Simulation summary

compound, space group, case, theory, remark, result
La₆Pd₅Pt, Immm, -, r²SCAN, -, lanthanum 5d occupation number per atom 2.1; DOS-weighted average of E − E_F over occupied La 5d states -2.46 eV; lanthanum 4f occupation number per atom 0.2; DOS-weighted average of E − E_F over occupied La 4f states -2.30 eV; palladium 4d occupation number per atom 9.2; DOS-weighted average of E − E_F over occupied Pd 4d states -3.28 eV
lutetium aluminum garnet (Lu₃Al₅O₁₂), -, "silicon substituting for aluminum (Si_Al), Wyckoff position 24d at (0.38, 0, 0.25)", DD-RSH-CAM, further charges may be stable, charge-state transition level (+/0) referenced to the VBM 7.76 eV; charge-state transition level (+/0) under the CBM 0.77 eV; charge-state transition level (0/-) referenced to the VBM 7.95 eV; charge-state transition level (0/-) under the CBM 0.58 eV